Simulation summary

At the DFT (PBEsol) level, Ga$_2$AlAs$_3$ [Cm, No. 8] shows a cell volume of 552.1 Å³ and a number of atoms in the cell of 24.

At the r2SCAN+rVV10 level, Hg3OCl2 [P-1] shows a cell volume of 304.9 Å³ and a number of formula units Z of 2.

At the r2SCAN+rVV10 level, CsInBr3 [Fm-3m] shows a cell volume of 1479 Å³ and a number of atoms in the cell of 40.

According to r2SCAN+rVV10, Li$_2$Bi$_4$I [R$\bar{3}$m, No. 166] has a cell volume (hexagonal axes, Z = 3) of 642.4 Å³.

At the r2SCAN meta-GGA level, Na$_2$IrF$_6$ [P$\bar{3}$1m, No. 162] shows a cell volume of 118.8 Å³ and a number of atoms in the cell of 9.

According to PET-OMat-S (machine-learned potential), SnPbSi$_4$Ge$_6$ [P1, No. 1] has a cell volume of 297.0 Å³ and a number of formula units Z of 1.

According to r2SCAN meta-GGA, V4CrRu [P4/mmm] has a cell volume of 77.19 Å³ and a number of formula units Z of 1.

According to r2SCAN meta-GGA, half-Heusler ScNiSb has a cell volume of 225.3 Å³ and a number of atoms in the cell of 12.

According to r2SCAN meta-GGA, Sc2In [P63/mmc] has a cell volume (Z = 2) of 138.6 Å³.

According to r2SCAN+D3(BJ)-ATM, Au2SnGeAs2 [P1] has a cell volume of 138.6 Å³, a number of atoms in the cell of 6 and a volume per atom of 23.11 Å³.

According to DFT (PBEsol), InGa2N3 [P3m1] has a cell volume of 152.4 Å³, a number of formula units Z of 2 and a volume per atom of 12.70 Å³.

At the DFT (PBEsol) level, Mg$_2$Ag$_4$Si$_2$SeS$_7$ [Pm, No. 6] shows a cell volume of 342.0 Å³ and a number of atoms in the cell of 16.

According to r2SCAN meta-GGA, Lu$_7$Pt$_4$Ge$_6$ [Fmmm, No. 69] has a cell volume (68 atoms) of 1364 Å³.

At the r2SCAN meta-GGA level, BaTh2W6Si6C3 [No. 123] shows a cell volume (18 atoms) of 297.5 Å³.

According to HSE06 hybrid DFT, NaCl-type LiH has a cell volume (8 atoms) of 63.68 Å³.

According to r2SCAN meta-GGA, Mn$_5$Fe$_2$Ir$_9$ [I4/mmm, No. 139] has a cell volume (Z = 2) of 435.5 Å³.

At the AM05 level, Hg3AsS4Cl [P63mc] shows a cell volume of 470.5 Å³ and a number of formula units Z of 2.

At the HSEsol level, CaRu$_2$GeAs [I4mm, No. 107] shows a cell volume (10 atoms) of 173.7 Å³.

According to EAM (force field), PtPd2Ni4 [R3m] has a cell volume (hexagonal axes, Z = 3) of 266.9 Å³ and a volume per atom of 12.71 Å³.

At the DFT (PBEsol) level, BaSrCa$_2$Sb$_2$O [I4mm, No. 107] shows a cell volume of 395.2 Å³ and a number of atoms in the cell of 14.

At the DFT (PBEsol) level, BSi$_2$As [I$\bar{4}$2d, No. 122] shows a cell volume (16 atoms) of 257.8 Å³.

According to HSE03, TiTa3Zr2N6 [R32] has a cell volume (hexagonal axes, Z = 3) of 386.8 Å³.

According to AM05, zinc-blende AlN has a cell volume of 83.87 Å³ and a number of atoms in the cell of 8.

According to SevenNet-l3i5 (machine-learned potential), Na2KTe3 [P-62m] has a cell volume (Z = 2) of 443.0 Å³.